DFT results

| formula | space group | theory | result |
|---|---|---|---|
| IrTi2Zn | P4/mmm | DFT (r2SCAN) | Zn quadrupolar coupling magnitude 4.47 MHz; highest NQR transition frequency for Zn 1.34 MHz |
| GePd2Sr2 | C2/c | DFT (r2SCAN) | Pd quadrupolar coupling magnitude 226 MHz; highest NQR transition frequency for Pd 66.0 MHz; germanium electric field gradient (Vzz) -1.86 ×10²¹ V/m²; (Vxx − Vyy)/Vzz at the Ge site 0.81; Ge quadrupolar coupling magnitude 8.82 MHz; highest NQR transition frequency for Ge 1.39 MHz |